First-principles data

At the optB88-vdW level, Sc4SeS5 [Pm, monoclinic] (remark: doubtful: it includes the strain energy of another functional's geometry) shows an energy of mixing ΔE_mix (reference states: Sc2Se3 and Sc2S3, both in space group P21/m) of 2.971 meV/atom.